First-principles data

[r²SCAN] RbKLiP (P6_3mc, no. 186) (remark: doubtful: it relaxed to a cell whose proportions differ from the given one's by over 8%): unit cell volume (Z = 2) = 239.1 Å³
[r²SCAN] Ga3Al5P7As (R3m): unit cell volume (hexagonal axes) = 992.7 Å³, number of formula units Z = 3, volume per atom = 20.68 Å³
[r²SCAN] Lu3SeP2 (Immm, no. 71): cell volume V (Z = 2) = 256.1 Å³
[r²SCAN] Mn2PdPt5 (Pbam, no. 55): cell volume = 238.6 Å³, number of formula units Z = 2
[r2SCANh] alpha-Mg3As2: unit cell volume = 1882 Å³, number of atoms in the cell = 80
[r²SCAN] Ir: unit cell volume (4 atoms) = 57.16 Å³
[r2SCAN+U+rVV10] Ca2MnSbO6 (P2_1/c, no. 14): volume of the unit cell (Z = 2) = 232.8 Å³
[r²SCAN] Mg3RhPd2In3 (P-62m): cell volume = 166.2 Å³, number of atoms in the cell = 9
[GGA-PBE] Lu2GaAlO6 (R3, no. 146): volume of the unit cell (hexagonal axes) = 331.6 Å³, number of formula units Z = 3
[rSCAN] AlSb: cell volume V (8 atoms) = 236.3 Å³
[MACE-MPA-0 (machine-learned potential)] Ag2InGaO4 (P-6m2): unit-cell volume = 223.6 Å³, number of atoms in the cell = 16, volume per atom = 13.98 Å³
[HSE] ScB4N5 (I-4, no. 82): cell volume = 142.1 Å³, number of atoms in the cell = 20